DFT results

DFT-r2SCAN gives WMo2C2O2 (R-3m) a conventional cell volume (hexagonal axes, 21 atoms) of 231.0 Å³ and a volume per atom of 11.00 Å³.